DFT-r2SCAN predicts that La2AgC (Cmcm) has a La–C nearest-neighbor distance of 2.58 angstrom and a d_NN(Ag–Ag) of 3.10 angstrom.

r2SCAN+U gives Br8 Ga1 Np1 Sn2 (P2/m) an energy above the convex hull of 71 meV/atom and a theoretical density of 4.54 g/cc.

r2SCAN+U gives CaNiCoF6 (P42nm) a mean combined spin moment of each Ni atom and the polarization it induces of 2 μ_B and a mean combined spin moment of each Co atom and the polarization it induces of 3 μ_B.

DFT-r2SCAN gives Ag3 Pd3 Sn2 (Pmm2) an average DOS within approximately ±0.4 eV of the Fermi level of 0.378 states/eV per atom.

PET-MAD-S 1.6 (machine-learned potential) predicts that ordered TaW0.5Mo2.5 (I4/mmm) has a formation energy per atom of -0.12 eV/atom.

DFT-r2SCAN predicts that In2 Ni3 Se2 (R-3m) has a theoretical density of 7.80 g/cc, an E_hull (compound itself excluded from the hull) of 27 meV/atom, a cohesive energy of 3.76 eV/atom and a total DOS at the Fermi energy of 0.53 per eV per atom.

DFT-HSE06 gives RbFeF4 (Pbcm) a largest magnitude of the magnetisation integrated over one Fe-centred atomic sphere of 4.05 μ_B and a largest magnitude of the magnetisation integrated over one F-centred atomic sphere of 0.12 μ_B.

DFT-r2SCAN predicts that Ir2 Pd1 V2 (P4/mbm) has a magnetic moment per atom of 0.00 μ_B/atom.

DFT-r2SCAN gives Ru6 Y5 Zr1 (Immm) a calculated band gap E_g of 0.00 eV.

DFT-r2SCAN predicts that In1 Ni2 Zr2 (P4/mbm) has a reflectance at 450 nm of 52 %, a reflectance at 550 nm of 54 %, a reflectance at 633 nm of 52 % and a reflectance at 650 nm of 52 %.

r2SCAN with spin–orbit coupling gives hole carriers in Cd1 Cu2 Se2 Si1 Te2 (Fmm2) (remark: The undoped crystal's own electrons and holes change the coefficient by 10 μV/K or more up to 10¹⁸ per cm³ at 600 K and up to 10¹⁹ at 900 K, and the second set's often at heavier doping and lower temperature too. Those values, of which some even have their sign reversed, hang on the gap, and on giving electrons and holes the same relaxation time. r2SCAN usually makes a gap too narrow. HSE06 gives these bands a gap of 1.08 eV) a maximum power factor divided by relaxation time at room temperature with a Seebeck coefficient magnitude of at least 100 μV/K of 7.1 ×10¹⁰ W/(m K² s).

DFT-r2SCAN predicts that Hf7AlC2N2 (Pmm2) has a theoretical density of 12.06 g/cc, an average nearest-neighbor distance ⟨d_NN⟩ of 2.182 angstrom, a unit-cell parameter a of 3.267 angstrom, a unit-cell edge length b of 7.585 angstrom, a lattice constant c of 7.380 angstrom and an average distance from the Al site to its 3 nearest neighbors of 2.060 angstrom.

DFT-r2SCAN predicts that Ga1 Mg2 Pd1 (P6_3/mmc) has a volume-specific absorption cross-section σ_abs/V of a small sphere in H₂O (400–700 nm) of 18 μm²/μm³ and a volume-specific absorption cross-section σ_abs/V of a small sphere in H₂O (700–1350 nm) of 4.3 μm²/μm³.

r2SCAN+rVV10 with HSE06 band edges gives Ba at the K position (Ba_{K}) in Be1 K4 P2 (R-3m) (growth environment most conducive to this defect, lattice site 6c (0, 0, 0.21)) (remark: further charges may be stable) an E_form at the VBM (q = +1) of -1.06 eV and an E_form at the VBM (q = 0) of 0.75 eV.

DFT-r2SCAN gives the (10-13) surface of SrCuP (P63/mmc) a surface energy σ of 0.97 J m-2.

DFT-r2SCAN predicts that Co1 Cu1 Ge2 Y1 (I-4m2) (remark: metallic, and in good metals electrons carry most of the heat) has a B/G ratio of 1.67, a longitudinal sound velocity v_L of 5.33 km/s, a speed of sound (transverse waves) of 3.08 km/s, an average sound speed v_avg of 3.42 km/s, a Debye temp. of 401 K and a minimum lattice contribution to the thermal conductivity of 0.99 W/mK.

DFT-r2SCAN predicts that Nb3SeTe8 (C2/m) (+1.12% shear strain between [100] and [010]) has an average DOS within approximately ±0.4 eV of the Fermi level of 0.636 states/eV per atom.

r2SCAN+rVV10 predicts that the (010) surface of C3H3O3N7 (P-1) has a surface energy σ of 0.12 J m-2.

DFT-PBEsol predicts that As1 B5 N4 (I-4) has a transverse acoustic velocity v_T in polycrystalline form of 7.980 km/s and a Θ_D (elastic) of 1351 K.

r2SCAN+rVV10 shifted to the HSE06 gap predicts that Ag1 Cl4 Na1 Pb1 (Imma) has a n (E ∥ a, λ = 589 nm) of 1.91, a refractive index along the b axis at 589 nm of 1.95 and an index of refraction for c-polarized light (589 nm) of 1.93.

DFT-r2SCAN gives Cr2 Mn1 N1 Sn1 (P4/mmm) an Im ε_inter at ħω = 0.5 eV of 65, an Im ε_inter at ħω = 0.75 eV of 45, an Im ε_inter at ħω = 1 eV of 37, an Im ε_inter at ħω = 1.25 eV of 30, an Im ε_inter at ħω = 1.5 eV of 24 and an Im ε_inter at ħω = 2 eV of 17.

r2SCAN+rVV10 predicts that C16H18O3 (P2_1) has an average QTAIM charge of C of 0.14 e, an average QTAIM charge of H of 0.07 e and an average QTAIM charge of O of -1.18 e.

DFT-r2SCAN predicts that the VPt2/AlN(0001) interface has an areal energy density of the interface of 2.06 J m-2.

r2SCAN+rVV10 predicts that monoclinic As2Te3(201)/cubic SrO(100) has a work of separation per unit area of 0.32 J m-2, a smallest cross-interface atomic separation of 2.85 angstrom and an interface dipole of 0.84 eV.

DFT-r2SCAN predicts that SrLu2O4 (strontium lutetium oxide) (Pnma) (T = 300 K) has a lattice thermal conductivity (κ_l) along [100] of 4.2 W/mK, a b-axis lattice thermal conductivity of 10 W/mK and a κ_lat (c axis) of 3.9 W/mK.

DFT-r2SCAN gives Ca2 N4 Pu1 Sc1 (P2/m) a V/N of 13.8 A^3/atom.

r2SCAN+U predicts that Al1 Mo1 O3 (P2_1/m) has a dω/dP of the highest-frequency phonon of 5.5 cm-1/GPa, a Grüneisen parameter of the highest-frequency mode of 0.76, a lowest mode Grüneisen parameter γ_i, excluding modes below 50 cm-1 of -0.21 and an elastic bulk modulus of 115 GPa.

r2SCAN+rVV10 gives Bi2 Pb2 Se3 Te2 (P-3m1) a formation energy per atom of -0.49 eV/atom.

r2SCAN+rVV10 gives AuInTe2 (I-42m) a V/N of 33.4 A^3/atom.

DFT-r2SCAN predicts that Co10 Nb1 W1 (P312) (at p = 1.5 GPa) has a volumetric strain of -0.657 %.

rVV10 gives S1 Sn1 Te1 (P2_1/c) a V/N of 32.9 A^3/atom.

r2SCAN+rVV10 with HSE06 band edges predicts that tetragonal TiAl(101) on top of orthorhombic AlInN2(010) [wurtzite (10-10)] (remark: this method failed a lab check: a barrier's change between two metals on one substrate) has an n-type Schottky barrier height of 0.63 eV and a p-type Schottky barrier height of 1.89 eV.